DFT results

crystal  space group  functional  result
Nb3IrRu2  P4/mmm  DFT (LDA)  unit cell volume 91.95 Å³; number of atoms in the cell 6; volume per atom 15.32 Å³
Ag3TaI2F6  C2/m  DFT-r2SCAN  unit cell volume (Z = 2) 508.6 Å³
Hg2P2O7·2H2O  P-1  r2SCAN+rVV10  unit cell volume (Z = 2) 368.6 Å³
Cu3Ga2Sb  P4/mmm  DFT-r2SCAN  unit cell volume (Z = 1) 93.96 Å³